Formula & Space group & Method & Result \\
\hline
Ca$_{2}$Pd$_{3}$Au & R$\bar{3}$m & rMS-RPBEl & cell volume (hexagonal axes, 18 atoms) 352.7 Å³ \\
Cu$_{4}$SnGeTe$_{6}$ & Cm & DFT-r2SCAN & cell volume 666.1 Å³; number of formula units Z 2 \\